Ru$_2$YP$_2$ (space group I4/mmm, tetragonal) was studied in DFT-r2SCAN, where its occupation n_4d per Y atom equals 2.1, its band center ε_4d − E$_F$ of occupied Y states equals -3.32 eV, its occupation n_4d per Ru atom equals 7.4, its band center ε_4d − E$_F$ of occupied Ru states equals -3.29 eV, its occupation n_3p per P atom equals 3.4 and its band center ε_3p − E$_F$ of occupied P states equals -5.55 eV.

GaCuY (space group C2/m, monoclinic) was studied in DFT-r2SCAN, where its occupation n_4d per Y atom equals 2.1, its band center ε_4d − E$_F$ of occupied Y states equals -2.21 eV, its occupation n_3d per Cu atom equals 9.7, its band center ε_3d − E$_F$ of occupied Cu states equals -3.15 eV, its occupation n_4s per Ga atom equals 1.2 and its band center ε_4s − E$_F$ of occupied Ga states equals -6.55 eV.

InTiZr$_3$ (space group Cmcm, orthorhombic) was studied in DFT-r2SCAN, where its occupation n_4d per Zr atom equals 3.1, its band center ε_4d − E$_F$ of occupied Zr states equals -1.37 eV, its occupation n_3d per Ti atom equals 2.8, its band center ε_3d − E$_F$ of occupied Ti states equals -1.13 eV, its occupation n_5s per In atom equals 1.1 and its band center ε_5s − E$_F$ of occupied In states equals -5.93 eV.

Within DFT-r2SCAN, Ga$_2$Mg$_2$Ca$_2$Sr (space group R$\bar{3}$m, rhombohedral) is found to have an occupation n_4s per Ga atom of 1.6, a band center ε_4s − E$_F$ of occupied Ga states of -5.84 eV, an occupation n_4p per Ga atom of 3.9 and a band center ε_4p − E$_F$ of occupied Ga states of -1.21 eV.

Sc$_2$BiK$_3$Se$_6$ (space group C2/m, monoclinic) was studied in r²SCAN+rVV10, where its occupation n_4p per Se atom equals 4.9 and its selenium 4p band centre (filled states only, valence band top at zero) equals -1.76 eV.

Within DFT-r2SCAN, Ta$_2$Ac$_3$N$_5$S$_2$ (space group I4/mmm, tetragonal) is found to have an occupation n_2p per N atom of 4.0, a nitrogen 2p band centre (filled states only, valence band top at zero) of -2.76 eV, an occupation n_3p per S atom of 4.5 and a sulfur 3p band centre (filled states only, valence band top at zero) of -2.39 eV.

Within DFT-r2SCAN, NbAu8 (space group I4/mmm) is found to have an occupation n_4d per Nb atom of 4.3, a band center ε_4d − E$_F$ of occupied Nb states of -2.52 eV, an occupation n_5d per Au atom of 9.7 and a band center ε_5d − E$_F$ of occupied Au states of -4.49 eV.

Within DFT-r2SCAN, Ag$_2$La$_8$C (space group C2/m, monoclinic) is found to have an occupation n_5d per La atom of 2.2, a band center ε_5d − E$_F$ of occupied La states of -1.09 eV, an occupation n_4f per La atom of 0.1, a band center ε_4f − E$_F$ of occupied La states of -0.95 eV, an occupation n_4d per Ag atom of 9.7 and a band center ε_4d − E$_F$ of occupied Ag states of -5.15 eV.

MnTi4(PO4)6 (space group R-3) was studied in r²SCAN+U, where its occupation n_2p per O atom equals 5.0 and its oxygen 2p band centre (filled states only, valence band top at zero) equals -3.16 eV.

Within DFT-r2SCAN, InTi$_2$ZrC (space group P4/mmm, tetragonal) is found to have an occupation n_5p per In atom of 2.6, a band center ε_5p − E$_F$ of occupied In states of -2.40 eV, an occupation n_2p per C atom of 3.4 and a band center ε_2p − E$_F$ of occupied C states of -3.59 eV.

In$_2$Au$_9$Sr (space group R$\bar{3}$m, rhombohedral) was studied in DFT-r2SCAN, where its occupation n_5d per Au atom equals 9.7, its band center ε_5d − E$_F$ of occupied Au states equals -4.59 eV, its occupation n_5s per In atom equals 1.5, its band center ε_5s − E$_F$ of occupied In states equals -4.76 eV, its occupation n_5p per In atom equals 2.1 and its band center ε_5p − E$_F$ of occupied In states equals -3.59 eV.

ZnRhRuMn (space group F$\bar{4}$3m, cubic) was studied in DFT-r2SCAN, where its occupation n_3d per Mn atom equals 5.5, its band center ε_3d − E$_F$ of occupied Mn states equals -2.65 eV, its occupation n_4d per Ru atom equals 7.6, its band center ε_4d − E$_F$ of occupied Ru states equals -2.18 eV, its occupation n_4d per Rh atom equals 8.5 and its band center ε_4d − E$_F$ of occupied Rh states equals -2.59 eV.

Co$_2$Sc$_6$Te (space group Immm, orthorhombic) was studied in DFT-r2SCAN, where its occupation n_3d per Sc atom equals 1.9, its band center ε_3d − E$_F$ of occupied Sc states equals -1.55 eV, its occupation n_3d per Co atom equals 8.0, its band center ε_3d − E$_F$ of occupied Co states equals -1.99 eV, its occupation n_5s per Te atom equals 1.7 and its band center ε_5s − E$_F$ of occupied Te states equals -13.16 eV.